Crystal, Method, "Computed excess of the least direct gap over the band gap, by the optimally tuned hybrid [eV]"
B1 BaO, "an optimally tuned hybrid (PBE-based, with a spin-orbit correction)", 0.00